We ran r2SCAN on ordered Ba₀.₅Ca₀.₅MgIn₂ [No. 166] and found that its ħω_p (intraband, unscreened) is 3.35 eV, its lowest bare plasma energy over all polarisations is 2.92 eV, its lowest plasmon excitation energy is 10.33 eV, its localized surface plasmon resonance quality factor −ε1/ε2 at 633 nm is 0.32, its total solar absorptance of an opaque surface is 34 % and its visible light transmittance of a 10 nm film is 19 %.
When InSbSe [Pm] is calculated with r2SCAN+rVV10, the repeat distance per layer in the bulk is 7.23 Å and the shortest interlayer contact is 3.83 Å.